DFT results

According to PET-OMAD-S (machine-learned potential), NbWSi4 (space group P4/mmm, No. 123) has a unit cell volume (Z = 1) of 83.28 Å³. At the r2SCAN meta-GGA level, MnPdGe2 (space group C2/m, No. 12) shows a cell volume of 259.8 Å³, a number of formula units Z of 4 and a volume per atom of 16.24 Å³. According to MS-PBEl, Sr2Ca2Sb2S (space group I4/mmm, No. 139) has a conventional cell volume (Z = 2) of 477.9 Å³. At the r2SCAN meta-GGA level, Eu5Nb4MoO20 (space group C2/c, No. 15) shows a unit cell volume of 1571 Å³ and a number of formula units Z of 4. At the DFT (PBE) level, CoAg (space group P-6m2, No. 187) shows a unit cell volume (Z = 1) of 29.09 Å³ and a volume per atom of 14.55 Å³. At the DFT (PBEsol) level, Nb2RuMo4 (space group R3m, No. 160) shows a unit cell volume (hexagonal axes, 21 atoms) of 327.8 Å³. According to DFT-LDA, cubic WO3 has a volume of the unit cell (Z = 1) of 53.55 Å³. At the DFT (PBEsol) level, Zr2Fe3Si (space group P63/mmc, No. 194) shows a volume of the unit cell (12 atoms) of 166.2 Å³ and a volume per atom of 13.85 Å³.